At the r2SCAN meta-GGA level, Fe-57 Moessbauer spectrometry of FeAm₄OS₆ (P6₃mc) shows a Fe IS vs. α-Fe of 0.62 mm/s, a quadrupole splitting (QS) at the Fe site of 0.17 mm/s, a Fe-site V_zz of 1.03 ×10²¹ V/m², a Fe quadrupolar asymmetry parameter η_Q of 0.00 and a spin magnetic moment in the Fe atomic sphere of 3.57 μ_B.